HSE06 with r2SCAN's spin-orbit shift run on 2D heterostructure CdCl2/SnS2 finished: calculated E_g(SnS2) = 2.46 eV, calculated E_g(CdCl2) = 5.39 eV
HSE06 with r2SCAN's spin-orbit shift run on 2D heterostructure HfS3/SnS finished: calculated E_g(SnS) = 2.126 eV, calculated E_g(HfS3) = 1.937 eV
HSE06 with r2SCAN's spin-orbit shift run on 2D heterostructure ZrSSe/WS2 finished: calculated E_g(WS2) = 2.04 eV, calculated E_g(ZrSSe) = 1.38 eV
HSE06 with r2SCAN's spin-orbit shift run on 2D heterostructure YOI/arsenene finished: calculated E_g(arsenene) = 2.12 eV, calculated E_g(YOI) = 4.44 eV
HSE06 with r2SCAN's spin-orbit shift run on 2D heterostructure InSe/SiH finished: calculated E_g(SiH) = 2.907 eV, calculated E_g(InSe) = 2.388 eV
HSE06 with r2SCAN's spin-orbit shift run on HfSe2 on ZrS2 finished: calculated E_g(ZrS2) = 1.981 eV, calculated E_g(HfSe2) = 1.132 eV